DFT results

At the Boltzmann equation in the hybrid HSE06 level, Mg<sub>2</sub>GaCr<sub>3</sub>S<sub>8</sub> (space group R-3m, No. 166) (temperature: 300) (remark: without scattering by spins) shows a mean lattice thermal conductivity at 300 K by the Boltzmann equation in HSE06 of 11.16 W/(m K), a lattice thermal conductivity in its worst direction at 300 K by the Boltzmann equation in HSE06 of 10.67 W/(m K) and a ratio of the best direction's lattice thermal conductivity to the worst's at 300 K by the Boltzmann equation in HSE06 of 1.07.